Compound; Space group; Theory; Unit cell volume [Å³]; Number of formula units Z
NaInGeF6; F-43m, no. 216; PBEsol; 563.9; 4